{"formula": "orthorhombic YPtMn", "sg": "Pmma", "xc": "PET-OMat-S (machine-learned potential)", "remark": "not the ground state; doubtful: it relaxed to a cell whose proportions differ from the given one's by over 8%", "cell volume V [Å³]": 122.6, "number of formula units Z": 2}
{"formula": "tetragonal lutetium niobate", "sg": "I4₁/amd", "xc": "DFT-HSE06", "cell volume V [Å³]": 337.9, "number of atoms in the cell": 24}
{"formula": "Cu2CdSiS4", "sg": "Pmn21", "xc": "DFT-HSE06", "cell volume V (16 atoms) [Å³]": 311.8, "volume per atom [Å³]": 19.49}
{"formula": "rhombohedral Cu₆Zn", "sg": "R3̄m", "xc": "PET-MAD-S 1.6 (machine-learned potential)", "cell volume V (hexagonal axes, 21 atoms) [Å³]": 247.2}
{"formula": "triclinic LiGeBr₃", "sg": "P1", "xc": "r2SCAN+rVV10", "cell volume V (5 atoms) [Å³]": 134.6}
{"formula": "tetragonal manganese dicyanamide", "sg": "P4₂/mnm", "xc": "PET-OMat-S+D3(BJ) (machine-learned potential)", "remark": "not the ground state", "cell volume V (22 atoms) [Å³]": 362.6, "volume per atom [Å³]": 16.48}
{"formula": "L12 NbRu3", "sg": "Pm-3m", "xc": "DFT-r2SCAN", "cell volume V (Z = 1) [Å³]": 58.03}
{"formula": "tetragonal IrCuAl₄", "sg": "I422", "xc": "DFT-PBE", "cell volume V (12 atoms) [Å³]": 184.8}
{"formula": "tetragonal Li₂AlGaC₂", "sg": "P4̄m2", "xc": "DFT-PBEsol", "remark": "doubtful", "cell volume V (6 atoms) [Å³]": 59.30}
{"formula": "cubic CaLaAuZn", "sg": "F4̄3m", "xc": "optB86b-vdW", "cell volume V (Z = 4) [Å³]": 396.4}
{"formula": "hexagonal Li₆CS", "sg": "P6̄m2", "xc": "DFT-PBE", "cell volume V [Å³]": 98.14, "number of atoms in the cell": 8, "volume per atom [Å³]": 12.27}
{"formula": "RuCoIr", "sg": "I4mm", "xc": "PET-OMat-S (machine-learned potential)", "cell volume V [Å³]": 78.32, "number of formula units Z": 2}
{"formula": "trigonal ZrCr₂SiC₄", "sg": "P3m1", "xc": "DFT-r2SCAN", "cell volume V [Å³]": 92.90, "number of formula units Z": 1}
{"formula": "monoclinic CsSnAs", "sg": "C2/m", "xc": "r2SCAN+rVV10", "cell volume V [Å³]": 428.6, "number of formula units Z": 4, "volume per atom [Å³]": 35.72}
{"formula": "tetragonal InAu₂Sb", "sg": "P4/mmm", "xc": "DFT-r2SCAN", "cell volume V (4 atoms) [Å³]": 92.03}
{"formula": "tetragonal Pt₆ZnSi", "sg": "P4/mmm", "xc": "MACE-MPA-0 (machine-learned potential)", "cell volume V (8 atoms) [Å³]": 119.5, "volume per atom [Å³]": 14.94}